| crystal | space group | functional | result |
|---|---|---|---|
| Cu2ScAlS3Se | P1, triclinic | PBEsol0+SOC | cell volume V (8 atoms) 160.2 Å³ |
| ScCuTe2 | P3m1, trigonal | GGA-PBE | cell volume V (4 atoms) 105.5 Å³ |
| CuHg2NiF8 | P-1, triclinic | r2SCAN+U | cell volume V (Z = 1) 157.4 Å³ |
| Cs2HgGeSe4 | I-42m, tetragonal | PET-OMAD-S (machine-learned potential) | cell volume V (16 atoms) 501.6 Å³; volume per atom 31.35 Å³ |
| InAlAsBi | Pmm2, orthorhombic | r²SCAN | cell volume V 120.6 Å³; number of formula units Z 1 |
| L21 Ni2MnIn | - | r²SCAN | cell volume V 218.9 Å³; number of formula units Z 4 |
| Pt6AlIn | Fm-3m, cubic | SevenNet-0 (machine-learned potential) | cell volume V 509.4 Å³; number of formula units Z 4 |
| B2 ScRu | Pm-3m, cubic | r²SCAN | cell volume V (2 atoms) 32.66 Å³; volume per atom 16.33 Å³ |
| PbSi4C2Ge3 | Imm2, orthorhombic | GGA-PBEsol | cell volume V 357.4 Å³; number of atoms in the cell 20 |
| Zr7CuC6 | R-3, rhombohedral | r²SCAN | cell volume V (hexagonal axes, Z = 3) 580.4 Å³ |
| Zn4InPTe4 | R3m, rhombohedral | HSE06+D3 | cell volume V (hexagonal axes) 809.1 Å³; number of atoms in the cell 30 |
| Na4NiO4 | P-1, triclinic | r²SCAN | cell volume V (Z = 2) 241.0 Å³ |
| Rb2K2OsO4 | C2/m, monoclinic | r²SCAN | cell volume V (Z = 2) 360.7 Å³ |
| ordered CrW0.5Mo0.5N2 | P3m1, trigonal | LDA | cell volume V 140.5 Å³; number of atoms in the cell 16 |
| YAl3O6 | R3, rhombohedral | MACE-MPA-0+D3(BJ) (machine-learned potential) | cell volume V (hexagonal axes) 290.6 Å³; number of atoms in the cell 30 |
| Ni6Al2In7 | R3, rhombohedral | GGA-PBE | cell volume V (hexagonal axes) 781.0 Å³; number of formula units Z 3; volume per atom 17.35 Å³ |
| Cu2FeRh3O7 | P63/mmc, hexagonal | r2SCAN+U | cell volume V (26 atoms) 298.2 Å³ |
| ScAgGe | P-62m, hexagonal | r²SCAN | cell volume V (9 atoms) 165.3 Å³ |
| K5NaS3 | P3m1, trigonal | HSEsol | cell volume V (Z = 1) 281.8 Å³ |
| molybdenum(IV) telluride (MoTe2) | P-3m1, trigonal | vdW-DF-cx | cell volume V (Z = 3) 221.2 Å³ |
| TaVCr2W2Mo2 | P-4m2, tetragonal | r²SCAN | cell volume V (8 atoms) 116.9 Å³ |
| NbCo2B | P21/c, monoclinic | r²SCAN | cell volume V (Z = 4) 172.3 Å³ |
| ScAl3Ga4S12 | R3 | PET-OMat-S (machine-learned potential) | cell volume V (hexagonal axes, Z = 3) 1119 Å³ |
| Y4Ni3ZrO14 | R-3m | r2SCAN+U | cell volume V (hexagonal axes) 745.1 Å³; number of atoms in the cell 66 |
| Al2SeS2 | I41md, tetragonal | r2SCAN+rVV10 | cell volume V 480.8 Å³; number of atoms in the cell 20 |
| Pb2NbZrO6 | P4/mmm, tetragonal | PET-MAD-S 1.6 (machine-learned potential) | cell volume V (Z = 1) 138.1 Å³ |
| CaNiSn | P4/nmm, tetragonal | r²SCAN | cell volume V 134.5 Å³; number of atoms in the cell 6 |
| Sn6SSe5 | C2/m, monoclinic | PET-OMat-S (machine-learned potential) | cell volume V 655.5 Å³; number of atoms in the cell 24 |
| FeCrBr4 | Pc, monoclinic | r2SCAN+U+rVV10 | cell volume V (12 atoms) 313.1 Å³ |
| In2AlSbAs2 | Imm2, orthorhombic | PET-MAD-S 1.6 (machine-learned potential) | cell volume V 343.5 Å³; number of atoms in the cell 12 |
| IrB | P-6m2 | optB88-vdW | cell volume V 21.94 Å³; number of formula units Z 1 |
| fcc Sb | Fm-3m | GGA-PBEsol | cell volume V (4 atoms) 104.7 Å³; volume per atom 26.18 Å³ |